First-principles data

C6H4CuN5 (P-1)
functional: r2SCAN+rVV10
average second-order on-site IFC of Cu atoms: 94 N/m
average second-order on-site IFC of C atoms: 803 N/m
average second-order on-site IFC of N atoms: 588 N/m
average second-order on-site IFC of H atoms: 230 N/m

Ag3O4P (C2/c)
functional: r2SCAN meta-GGA
average second-order on-site IFC of Ag atoms: 83 N/m
average second-order on-site IFC of P atoms: 883 N/m
average second-order on-site IFC of O atoms: 295 N/m

GeO5Sc2 (C2/c)
functional: r2SCAN meta-GGA
average second-order on-site IFC of Sc atoms: 265 N/m
average second-order on-site IFC of Ge atoms: 571 N/m
average second-order on-site IFC of O atoms: 243 N/m

AsGaGeS (P3m1)
functional: r2SCAN+rVV10
average second-order on-site IFC of Ga atoms: 156 N/m
average second-order on-site IFC of Ge atoms: 211 N/m
average second-order on-site IFC of As atoms: 170 N/m
average second-order on-site IFC of S atoms: 129 N/m

In2NiTb (Cmcm)
functional: r2SCAN meta-GGA
average second-order on-site IFC of Tb atoms: 90 N/m
average second-order on-site IFC of Ni atoms: 89 N/m
average second-order on-site IFC of In atoms: 107 N/m

BGaNi2O5 (Pbam)
functional: r2SCAN+U
average second-order on-site IFC of Ni atoms: 219 N/m
average second-order on-site IFC of Ga atoms: 272 N/m
average second-order on-site IFC of B atoms: 609 N/m
average second-order on-site IFC of O atoms: 295 N/m

Bi3Sr5 (P63/mcm)
functional: r2SCAN+rVV10
average second-order on-site IFC of Sr atoms: 53 N/m
average second-order on-site IFC of Bi atoms: 65 N/m

Ca2O4V (I-42d)
functional: r2SCAN+U
average second-order on-site IFC of Ca atoms: 140 N/m
average second-order on-site IFC of V atoms: 515 N/m
average second-order on-site IFC of O atoms: 191 N/m